Q: What does r2SCAN+rVV10 give for In<sub>3</sub>Te<sub>2</sub>Se<sub>2</sub> in C2/m?
A: The spin polarization P of the electric current (P < 0 for minority spin) is 0.00 %, the r.m.s. velocity on the Fermi surface is 7.95 10⁵ m/s, the minimum directional plasma frequency is 2.54 eV, the ρλ product is 33.4 10⁻¹⁶ Ω m², the minimum ρλ over the transport axes is 26.2 10⁻¹⁶ Ω m² and the resistivity times electron mean free path along the axis where the product is largest is 60.0 10⁻¹⁶ Ω m².

Q: What does r2SCAN+rVV10 give for PdAu<sub>2</sub>Te<sub>6</sub> in P-31m?
A: The spin polarization P of the electric current (P < 0 for minority spin) is 0.00 %, the r.m.s. velocity on the Fermi surface is 8.64 10⁵ m/s, the minimum directional plasma frequency is 5.93 eV, the ρλ product is 12.2 10⁻¹⁶ Ω m², the minimum ρλ over the transport axes is 10.7 10⁻¹⁶ Ω m² and the resistivity times electron mean free path along the axis where the product is largest is 13.0 10⁻¹⁶ Ω m².

Q: What does r2SCAN+rVV10 give for HfAs<sub>2</sub> in Pnma?
A: The spin polarization P of the electric current (P < 0 for minority spin) is 0.00 %, the r.m.s. velocity on the Fermi surface is 4.45 10⁵ m/s, the minimum directional plasma frequency is 1.13 eV, the ρλ product is 94.6 10⁻¹⁶ Ω m², the minimum ρλ over the transport axes is 62.1 10⁻¹⁶ Ω m² and the resistivity times electron mean free path along the axis where the product is largest is 165.5 10⁻¹⁶ Ω m².

Q: What does r2SCAN give for Zr<sub>2</sub>Ta<sub>4</sub>Al<sub>7</sub> in R-3m?
A: The spin polarization P of the electric current (P < 0 for minority spin) is 12 %, the minimum directional plasma frequency is 2.83 eV, the free-carrier plasma frequency along the direction where it is highest is 3.21 eV, the ρλ product is 17.9 10⁻¹⁶ Ω m², the minimum ρλ over the transport axes is 16.8 10⁻¹⁶ Ω m² and the resistivity times electron mean free path along the axis where the product is largest is 20.5 10⁻¹⁶ Ω m².

Task: estimate the r2SCAN result for Mg2NTe in P63/mmc.
Answer: spin polarization P of the electric current (P < 0 for minority spin) 0.00 %, minimum directional plasma frequency 0.15 eV, free-carrier plasma frequency along the direction where it is highest 6.91 eV, ρλ product 17.0 10⁻¹⁶ Ω m², minimum ρλ over the transport axes 11.3 10⁻¹⁶ Ω m² and r.m.s. velocity on the Fermi surface 9.85 10⁵ m/s

Q: What does r2SCAN+rVV10 give for high-pressure monoclinic NbS<sub>3</sub>?
A: The spin polarization P of the electric current (P < 0 for minority spin) is 0.00 %, the r.m.s. velocity on the Fermi surface is 4.84 10⁵ m/s, the minimum directional plasma frequency is 0.18 eV, the ρλ product is 64.3 10⁻¹⁶ Ω m², the minimum ρλ over the transport axes is 22.1 10⁻¹⁶ Ω m² and the plasma frequency ω<sub>p</sub> along a is 0.55 eV.

Task: estimate the r2SCAN result for Sc<sub>3</sub>TiTa in Pnma.
Answer: spin polarization P of the electric current (P < 0 for minority spin) 0.00 %, minimum directional plasma frequency 0.93 eV, free-carrier plasma frequency along the direction where it is highest 1.90 eV, ρλ product 44.2 10⁻¹⁶ Ω m², minimum ρλ over the transport axes 26.8 10⁻¹⁶ Ω m² and resistivity times electron mean free path along the axis where the product is largest 97.2 10⁻¹⁶ Ω m²

Q: What does r2SCAN give for MnCo in Pm-3m?
A: The spin polarization P of the electric current (P < 0 for minority spin) is 84 %, the minimum directional plasma frequency is 5.40 eV, the free-carrier plasma frequency along the direction where it is highest is 5.40 eV, the ρλ product is 7.6 10⁻¹⁶ Ω m², the minimum ρλ over the transport axes is 7.6 10⁻¹⁶ Ω m² and the resistivity times electron mean free path along the axis where the product is largest is 7.6 10⁻¹⁶ Ω m².

Q: What does r2SCAN+rVV10 give for hexagonal Co3TbB2 in P6/mmm, #191?
A: The spin polarization P of the electric current (P < 0 for minority spin) is 0.00 %, the r.m.s. velocity on the Fermi surface is 3.39 10⁵ m/s, the minimum directional plasma frequency is 2.01 eV, the ρλ product is 19.6 10⁻¹⁶ Ω m², the minimum ρλ over the transport axes is 9.5 10⁻¹⁶ Ω m² and the resistivity times electron mean free path along the axis where the product is largest is 42.3 10⁻¹⁶ Ω m².